Simulation summary

Crystal & Symmetry & Method & Result \\
\hline
HgSnAs2 & Pmma & r²SCAN & cell volume (8 atoms) 230.6 Å³; volume per atom 28.82 Å³ \\
L12 TaCo3 & - & PET-OMat-S (machine-learned potential) & conventional cell volume 48.05 Å³; number of atoms in the cell 4 \\
SrCu2SiS4 & P3121 & HSE06 & unit cell volume 486.7 Å³; number of atoms in the cell 24; volume per atom 20.28 Å³ \\
Ni3Cu2Al5 & Cmmm & GGA-PBEsol & unit cell volume (Z = 2) 243.4 Å³ \\